Simulation summary

monoclinic Ba$_{2}$CuSn$_{2}$F$_{14}$ in C2/c
functional: r²SCAN+U
absolute value of eQV_zz/h at the copper nucleus: 80.2 MHz
highest Cu NQR frequency: 45.9 MHz
zz component of the Sn electric-field-gradient tensor in its principal axis system: 7.17 ×10²¹ V/m²
Sn quadrupolar asymmetry parameter η$_{Q}$: 0.57

hexagonal Y$_{5}$In$_{3}$S in P6$_{3}$/mcm
functional: r2SCAN meta-GGA
absolute value of eQV_zz/h at the sulfur nucleus: 2.82 MHz
highest S NQR frequency: 1.41 MHz

tetragonal ScMn$_{2}$Ge$_{2}$ in I4/mmm
functional: r2SCAN meta-GGA
absolute value of eQV_zz/h at the manganese nucleus: 11.9 MHz
highest Mn NQR frequency: 3.48 MHz
zz component of the Ge electric-field-gradient tensor in its principal axis system: 4.21 ×10²¹ V/m²
Ge quadrupolar asymmetry parameter η$_{Q}$: 0.14
absolute value of eQV_zz/h at the germanium nucleus: 20.0 MHz
highest Ge NQR frequency: 3.32 MHz

trigonal KCaBiCl$_{6}$ in P-31c
functional: r²SCAN+rVV10
absolute value of eQV_zz/h at the calcium nucleus: 0.447 MHz
highest Ca NQR frequency: 0.096 MHz
zz component of the Bi electric-field-gradient tensor in its principal axis system: 2.16 ×10²¹ V/m²
Bi quadrupolar asymmetry parameter η$_{Q}$: 0.00
absolute value of eQV_zz/h at the bismuth nucleus: 22.0 MHz
highest Bi NQR frequency: 3.67 MHz

triclinic MgMnV(PO$_{4}$)$_{2}$F$_{2}$ in P1
functional: r²SCAN+U
absolute value of eQV_zz/h at the manganese nucleus: 39.4 MHz
highest Mn NQR frequency: 11.2 MHz
zz component of the V electric-field-gradient tensor in its principal axis system: 6.56 ×10²¹ V/m²
V quadrupolar asymmetry parameter η$_{Q}$: 0.51
absolute value of eQV_zz/h at the vanadium nucleus: 8.24 MHz
highest V NQR frequency: 1.72 MHz

monoclinic La$_{2}$Ru$_{2}$Si$_{2}$B in C2/m
functional: r2SCAN meta-GGA
absolute value of eQV_zz/h at the boron nucleus: 1.86 MHz
highest B NQR frequency: 0.935 MHz

SrAgMnCl6 in P-31c
functional: r²SCAN+U+rVV10
absolute value of eQV_zz/h at the chlorine nucleus: 27.4 MHz
highest Cl NQR frequency: 14.3 MHz

CrN in P-6m2
functional: r2SCAN meta-GGA
absolute value of eQV_zz/h at the nitrogen nucleus: 0.084 MHz
highest N NQR frequency: 0.082 MHz

monoclinic Y$_{2}$VMoSi$_{2}$C in Cm
functional: r2SCAN meta-GGA
absolute value of eQV_zz/h at the molybdenum nucleus: 5.40 MHz
highest Mo NQR frequency: 1.56 MHz
zz component of the C electric-field-gradient tensor in its principal axis system: -2.83 ×10²¹ V/m²
C quadrupolar asymmetry parameter η$_{Q}$: 0.50

monoclinic KLiNbBr$_{6}$ in C2/c
functional: r²SCAN+rVV10
absolute value of eQV_zz/h at the lithium nucleus: 0.011 MHz
highest Li NQR frequency: 0.006 MHz
zz component of the Nb electric-field-gradient tensor in its principal axis system: 13.8 ×10²¹ V/m²
Nb quadrupolar asymmetry parameter η$_{Q}$: 0.56
absolute value of eQV_zz/h at the niobium nucleus: 107 MHz
highest Nb NQR frequency: 17.3 MHz

NaAlO2 in Pna21
functional: r2SCAN meta-GGA
absolute value of eQV_zz/h at the aluminum nucleus: 0.744 MHz
highest Al NQR frequency: 0.202 MHz

trigonal BaBi(PO$_{4}$)$_{2}$ in P-3
functional: r2SCAN meta-GGA
absolute value of eQV_zz/h at the bismuth nucleus: 105 MHz
highest Bi NQR frequency: 17.4 MHz
zz component of the P electric-field-gradient tensor in its principal axis system: -2.13 ×10²¹ V/m²
P quadrupolar asymmetry parameter η$_{Q}$: 0.00

orthorhombic HAsO$_{2}$ (metaarsenious acid) in Pna2$_{1}$
functional: r²SCAN+rVV10
absolute value of eQV_zz/h at the arsenic nucleus: 216 MHz
highest As NQR frequency: 109 MHz

orthorhombic NaHF$_{2}$ (sodium acid fluoride) in Pnnm
functional: r2SCAN meta-GGA
absolute value of eQV_zz/h at the hydrogen nucleus: 0.056 MHz
highest H NQR frequency: 0.043 MHz
zz component of the F electric-field-gradient tensor in its principal axis system: 10.1 ×10²¹ V/m²
F quadrupolar asymmetry parameter η$_{Q}$: 0.05

Sc2AuAl in P4/mmm
functional: r2SCAN meta-GGA
absolute value of eQV_zz/h at the aluminum nucleus: 5.58 MHz
highest Al NQR frequency: 1.68 MHz

Ta2VRh in P4/mmm
functional: r2SCAN meta-GGA
absolute value of eQV_zz/h at the vanadium nucleus: 5.21 MHz
highest V NQR frequency: 1.12 MHz
zz component of the Rh electric-field-gradient tensor in its principal axis system: -9.11 ×10²¹ V/m²
Rh quadrupolar asymmetry parameter η$_{Q}$: 0.00

monoclinic LaBiO$_{2}$S in P2$_{1}$/m
functional: r2SCAN meta-GGA
absolute value of eQV_zz/h at the bismuth nucleus: 253 MHz
highest Bi NQR frequency: 39.6 MHz
zz component of the S electric-field-gradient tensor in its principal axis system: -1.42 ×10²¹ V/m²
S quadrupolar asymmetry parameter η$_{Q}$: 0.69
absolute value of eQV_zz/h at the sulfur nucleus: 2.38 MHz
highest S NQR frequency: 1.28 MHz

orthorhombic ZrIrGa in Pnma
functional: r2SCAN meta-GGA
absolute value of eQV_zz/h at the gallium nucleus: 22.2 MHz
highest Ga NQR frequency: 12.1 MHz

monoclinic SrZr$_{2}$F$_{10}$ in C2/c
functional: r2SCAN meta-GGA
absolute value of eQV_zz/h at the zirconium nucleus: 20.0 MHz
highest Zr NQR frequency: 5.87 MHz

monoclinic TaPd$_{4}$In in C2/m
functional: r2SCAN meta-GGA
absolute value of eQV_zz/h at the indium nucleus: 109 MHz
highest In NQR frequency: 18.1 MHz

monoclinic CsRb$_{2}$NpBr$_{6}$ in P2$_{1}$/c
functional: r²SCAN+U
absolute value of eQV_zz/h at the rubidium nucleus: 8.27 MHz
highest Rb NQR frequency: 4.36 MHz

tetragonal In$_{2}$Bi in I4/mmm
functional: r²SCAN+rVV10
absolute value of eQV_zz/h at the bismuth nucleus: 198 MHz
highest Bi NQR frequency: 32.9 MHz

orthorhombic Ti$_{4}$InN in Cmcm
functional: r2SCAN meta-GGA
absolute value of eQV_zz/h at the nitrogen nucleus: 1.01 MHz
highest N NQR frequency: 0.776 MHz

hexagonal Sr$_{2}$Pt$_{3}$Zn in P6$_{3}$/mmc
functional: r2SCAN meta-GGA
absolute value of eQV_zz/h at the zinc nucleus: 21.6 MHz
highest Zn NQR frequency: 6.48 MHz